With r2SCAN+rVV10, we obtain for Y4SbAs2P [No. 10] a R(450 nm) of 34 %, a R(550 nm) of 35 %, a R(633 nm) of 37 % and a R(650 nm) of 37 %.
With DFT-HSE06, we obtain for Fe3Cr2Sn(PO4)6 [P1] a calculated VBM–CBM gap of 0.94 eV.
Calculations on the (11-23) surface of K2CuZnSb2 [P-6m2] with r2SCAN+rVV10 yield a workfunction of 3.70 eV.
With r2SCAN+rVV10, we obtain for BaCd2P2 [No. 164] a mean onsite force constant of the barium atoms of 75 N/m, a mean onsite force constant of the cadmium atoms of 72 N/m and a mean onsite force constant of the phosphorus atoms of 108 N/m.
With DFT-r2SCAN, we obtain for BaNiIn4 [No. 63] a bulk modulus of 51 GPa.
Calculations on Sr2BiAmO6 [P21/c] with DFT-r2SCAN yield a magnitude of the spin contribution to the americium magnetic moment in the presence of SOC of 3.93 μB.
With PET-OMat-S (machine-learned potential), we obtain for VNi2Al3 [No. 123] a frequency of the lowest Γ-point optical mode (negative values denote imaginary frequencies) of 136.9 cm-1.
Calculations on holes in In7AlP8 [F-43m] with HSE06 + spin-orbit coupling yield a maximum power factor divided by relaxation time at 300 K with a Seebeck coefficient magnitude of at least 100 μV/K of 14 ×10¹⁰ W/(m K² s).
Calculations on Pb2STe [R-3m] (at 2 GPa) with DFT (LDA) yield a mean atomic volume of 27.7 Å3/atom.
With PBE0, we obtain for the Mg–Ga complex (Mg_Hf–Ga_Hf) in HfZrO4 [No. 7] (atomically ordered alloy) (remark: the host may rearrange around Ga_Hf–Mg_Hf(0); the host may rearrange around Mg_Hf(0)) a binding energy for Ga_Hf^{0} + Mg_Hf^{0} ⇌ (Ga_Hf-Mg_Hf)^{0} (positive if bound) of 1.08 eV.
Calculations on Sr3Au2P4 [No. 12] with DFT-r2SCAN yield a Sr 4d contribution to N(EF) in states per eV per Sr atom of 0.51, an Au 5d contribution to N(EF) in states per eV per Au atom of 0.057 and a P 3p contribution to N(EF) in states per eV per P atom of 0.17.
With PBEsol+DMFT, we obtain for Pt7Ni [I4/mmm] (remark: not the ground state) a max. long-lived d moment (PM state) of 0.723 μB, a max. d-shell μ_inst of 1.048 μB and a mass enhancement m*/m of 1.304.
With DFT-r2SCAN, we obtain for Y4Zr3O12 [P1] a wavenumber of the most intense Raman band of 452 cm-1, an area percentage of the strongest Raman peak of 7, a scattering efficiency of the strongest Raman line of 29 ×10⁻⁹ per cm per sr, a total Raman scattering efficiency of 440 ×10⁻⁹ per cm per sr and an average electronic dielectric constant of 4.26.
Calculations on MgMnGe [No. 129] with DFT-PBEsol yield a ρa(300 K) of 73 micro-ohm cm and a c-axis resistivity at 300 K of 160 micro-ohm cm.
Calculations on BaSr2CaSe4 [P2/m] with r2SCAN+rVV10 yield an upper limit of the phonon spectrum of 219 cm-1, a highest zone-center longitudinal optical phonon frequency of 219 cm-1, a centroid of the phonon DOS of 119 cm-1, a θD (from mean phonon frequency) of 229 K, a widest gap in the phonon density of states of 0 cm-1 and a zero-point energy of 22.2 meV/atom.
Calculations on CaMg5Sn6 [No. 12] with DFT-r2SCAN yield an average interband ε₂ between 800 and 2500 nm of 36.